First-principles data

Crystal & Space group & Method & Result \\
\hline
tetragonal CuGaTe2 & P4/mmm & DFT (PBEsol) & unit cell volume 87.57 Å³; number of atoms in the cell 4 \\
cubic Mg3HgTe4 & P-43m & HSE06 hybrid DFT & unit cell volume 273.1 Å³; number of formula units Z 1 \\
trigonal GaInCr2O8 & P-3m1 & DFT (PBEsol) & unit cell volume 176.4 Å³; number of formula units Z 1 \\
cubic Pa7Te & Fm-3m & r2SCAN meta-GGA & unit cell volume 780.8 Å³; number of formula units Z 4 \\
KBiTi2O6 & Amm2 & DFT (PBEsol) & unit cell volume (20 atoms) 243.1 Å³ \\
orthorhombic NaCuUSe3 & Cmcm & r2SCAN meta-GGA & unit cell volume 586.3 Å³; number of atoms in the cell 24 \\
monoclinic K2BiSbTe4 & C2/m & PET-MAD-S 1.6 (machine-learned potential) & unit cell volume (16 atoms) 586.9 Å³ \\
orthorhombic NiP & Pbca & r2SCAN meta-GGA & unit cell volume (Z = 8) 200.0 Å³ \\
tetragonal HfPtO4 & I41md & HSE06 hybrid DFT & unit cell volume (Z = 4) 279.1 Å³; volume per atom 11.63 Å³ \\
tetragonal NaNb4O6 & P4/mmm & r2SCAN meta-GGA & unit cell volume (11 atoms) 139.8 Å³ \\
orthorhombic Sr2SnBi2 & Cmc21 & DFT (PBEsol) & unit cell volume (Z = 4) 701.0 Å³ \\
tetragonal CH4N2S & P-421m & rVV10 & unit cell volume 194.5 Å³; number of formula units Z 2 \\
orthorhombic K3TaO4 & Fmm2 & HSE06 hybrid DFT & unit cell volume (Z = 4) 623.0 Å³; volume per atom 19.47 Å³ \\
CoMgTi4O8 & F-43m & PET-OMat-S (machine-learned potential) & unit cell volume 621.5 Å³; number of formula units Z 4 \\
orthorhombic Ca6ZnIn5 & Cmmm & r2SCAN meta-GGA & unit cell volume (24 atoms) 665.3 Å³ \\
monoclinic AgGaP2Se6 & C2 & HSE06+D3 & unit cell volume 483.1 Å³; number of atoms in the cell 20; volume per atom 24.15 Å³ \\
hexagonal Ni2Ga & P63/mmc & r2SCAN meta-GGA & unit cell volume (6 atoms) 68.70 Å³ \\
orthorhombic MnFeHfN3 & Pmn21 & r2SCAN meta-GGA & unit cell volume (12 atoms) 138.8 Å³ \\
cubic Ba4CaCu3O9 & Pm-3n & r2SCAN meta-GGA & unit cell volume 523.3 Å³; number of formula units Z 2 \\
hcp Mg & P63/mmc & MEAM (force field) & unit cell volume 46.35 Å³; number of atoms in the cell 2 \\
ZrPdHg2 & P4/mmm & PET-OMat-S (machine-learned potential) & unit cell volume (4 atoms) 81.08 Å³ \\
rhombohedral YTlSe2 & R-3m & PET-OMat-S (machine-learned potential) & unit cell volume (hexagonal axes, 12 atoms) 354.1 Å³ \\
Ga3P2Sb & Imm2 & MACE-MPA-0+D3(BJ) (machine-learned potential) & unit cell volume (Z = 2) 272.2 Å³ \\
trigonal HfMo2Se8 & P-3m1 & rVV10 & unit cell volume 319.2 Å³; number of atoms in the cell 11; volume per atom 29.02 Å³ \\
LaPd4S2 & P42/mnm & r2SCAN meta-GGA & unit cell volume 239.1 Å³; number of formula units Z 2 \\
TiTeS & P3m1 & r²SCAN+rVV10 & unit cell volume (Z = 1) 70.29 Å³ \\
Sc4Si2N & I4/mmm & DFT (PBEsol) & unit cell volume 246.8 Å³; number of atoms in the cell 14 \\
Sr3HfTiO7 & I4mm & DFT (PBEsol) & unit cell volume 328.1 Å³; number of atoms in the cell 24 \\
monoclinic LaYCo2CSi2 & Cm & r2SCAN meta-GGA & unit cell volume (14 atoms) 229.2 Å³ \\
SbAs & R3m & r2SCAN meta-GGA & unit cell volume (hexagonal axes) 160.3 Å³; number of atoms in the cell 6 \\
MgLu3N & Pm-3m & r2SCAN meta-GGA & unit cell volume 106.2 Å³; number of formula units Z 1; volume per atom 21.23 Å³ \\
ZnAs2 & I4122 & PET-OMat-S (machine-learned potential) & unit cell volume (12 atoms) 267.4 Å³ \\